tetragonal RbMg₄Bi₃ (space group #123) by DFT-PBEsol -> unit-cell volume 255.8 Å³, number of formula units Z 1, volume per atom 31.97 Å³
cinnabar HgTe (space group P3121) by DFT-PBEsol -> cell volume (6 atoms) 179.6 Å³
orthorhombic CaO₃ (space group #41) by DFT-r2SCAN -> unit cell volume 192.8 Å³, number of formula units Z 4
orthorhombic CoAgSi₂ (space group #31) by DFT-PBEsol -> conventional cell volume 109.9 Å³, number of formula units Z 2
Ta2HfSiC4 (space group P3m1) by DFT-HSE06 -> unit-cell volume (Z = 1) 108.2 Å³
Cs3Ba2SbBr4 (space group R-3m) by DFT-r2SCAN -> unit cell volume (hexagonal axes, Z = 3) 1387 Å³, volume per atom 46.23 Å³
monoclinic La₂Ti₂SiO₉ (space group #14) by DFT-r2SCAN -> unit cell volume 733.0 Å³, number of formula units Z 4
CdI2-type HfSe₂ by optB88-vdW -> unit cell volume 77.15 Å³, number of atoms in the cell 3
hexagonal TiHf₈ (space group #191) by DFT-PBEsol -> volume of the unit cell 187.4 Å³, number of formula units Z 1
monoclinic V(BF₄)₂ (space group #15) by r2SCAN+U -> unit-cell volume (Z = 4) 616.0 Å³
triclinic In₄Se₃S (space group #1) by HSE06+D3 (remark: doubtful: it relaxed to a cell whose proportions differ from the given one's by over 8%) -> conventional cell volume 220.8 Å³, number of formula units Z 1
tetragonal Sc₂Hf₂O₅Se₂ (space group #139) by r2SCAN+D3(BJ) -> cell volume V (Z = 2) 349.4 Å³
orthorhombic Ni₂AlSi (space group #26) by DFT-r2SCAN -> unit-cell volume (8 atoms) 98.48 Å³, volume per atom 12.31 Å³
trigonal Y₂N (space group #164) by DFT-r2SCAN -> unit cell volume 63.36 Å³, number of formula units Z 1
tetragonal ScAu₄ (space group #87) by DFT-r2SCAN -> conventional cell volume (Z = 2) 177.1 Å³, volume per atom 17.71 Å³
monoclinic SmAgZnP₂ (space group #10) by DFT-HSE06 -> unit cell volume 199.2 Å³, number of atoms in the cell 10
cubic K₃TaSe₄ (space group #217) by r2SCAN+rVV10 -> cell volume V (Z = 2) 501.4 Å³
rhombohedral Sn₂Pb₃Se₃Te₂ (space group #166) by DFT-r2SCAN -> cell volume V (hexagonal axes, 30 atoms) 918.9 Å³
hexagonal NbBeGe (space group #194) by DFT-r2SCAN -> unit cell volume 81.78 Å³, number of formula units Z 2, volume per atom 13.63 Å³
InGaAlSb3 (space group Cm) by DFT-PBEsol -> unit cell volume 368.6 Å³, number of formula units Z 2
bertrandite Be₄Si₂O₇(OH)₂ by AM05 -> unit cell volume (Z = 4) 616.8 Å³
monoclinic CaY₂Te₄ (space group #10) by DFT-PBEsol -> unit cell volume 232.9 Å³, number of atoms in the cell 7
Cs2NiPo2 (space group Immm) by PET-MAD-S 1.6 (machine-learned potential) -> unit cell volume (Z = 2) 393.4 Å³, volume per atom 39.34 Å³
Na3AsS3 (space group R3c) by DFT-r2SCAN -> volume of the conventional unit cell (hexagonal axes) 929.0 Å³, number of formula units Z 6, volume per atom 22.12 Å³